Computed values

| Formula | Space group | Functional | Remark | Total magnetic moment per atom [μB per atom] | expt. |
|---|---|---|---|---|---|
| ZnIn2Se4 | I-4 | HSE06 | - | 0.0 | - |
| boron trioxide-II | - | r2SCAN+rVV10 | - | 0.0 | - |
| SrCoTeO6 | C2 | r2SCAN+U | - | 0.0 | - |
| CuInCr4S8 | F-43m | r²SCAN | - | 0.0 | - |
| Sc₄FeCo | P4/mmm, #123 | r²SCAN | - | 0.3 | - |
| ordered Sr₀.₅Ca₀.₅ | P4/nmm, #129 | r²SCAN | - | 0.2 | - |
| Ag3TeF8 | C222 | r²SCAN | - | 0.1 | - |
| TaRu₃Co₂ | P6̄m2, #187 | r²SCAN | - | 0.7 | - |
| BiGaSb₂O₈ | C2/c, #15 | r²SCAN | - | 0.0 | - |
| YbZnN | P4/nmm, #129 | r²SCAN | - | 0.0 | - |
| Rb2Sc2NpTe6 | C2/m | r2SCAN+rVV10 | - | 0.0 | - |
| K2CdMnBr6 | P21/c | r2SCAN+U+rVV10 | - | 0.0 | - |
| ThAsS | P4/nmm | r²SCAN | - | 0.0 | - |
| monoclinic copper niobate | - | r²SCAN | - | 0.0 | - |
| Li₃MnFe₂(BO₃)₃ | P1, #1 | r2SCAN+U | - | 0.0 | - |
| Rb₄OsO₄ | I4/m, #87 | r²SCAN | - | 0.0 | - |
| KCu2O2 | Cmcm | r2SCAN+U | the magnetic order is undecided | 0.2 | - |
| magnetite (Fe3O4) | Fd-3m | vdW-DF2 | - | 0.6 | saturation moment per atom 0.57 μB (inverse spinel) |
| KV3O7 | Pmmn | r2SCAN+U | - | 0.0 | - |
| Ti₄CuAu₃ | Amm2, #38 | r²SCAN | - | 0.0 | - |
| AcAl₂CrO₆ | C2/c, #15 | r2SCAN+U | - | 0.3 | - |
| Ti₂Nb₃Mo₄ | I4/mmm, #139 | r²SCAN | - | 0.0 | - |
| Tl₂CuVCl₆ | P3̄m1, #164 | r2SCAN+U+rVV10 | - | 0.2 | - |
| Mg₂NiAu | P4/mmm, #123 | r²SCAN | - | 0.0 | - |